Calculated properties

Q: What does r²SCAN shifted to the HSE06 gap give for Tl3Cs2F5 (C2/m, no. 12)?
A: The direct optical absorption onset E_onset at 1 μm⁻¹ is 3.52 eV, the calculated absorption edge offset above Eg is 0.00 eV, the direct optical absorption onset E_onset at 10 μm⁻¹ is 4.09 eV, the linear absorption coefficient (direct transitions, 589 nm) is 0.00 per μm and the theoretical maximum power conversion efficiency of a 0.5 μm thick solar cell from direct absorption is 1.2 %.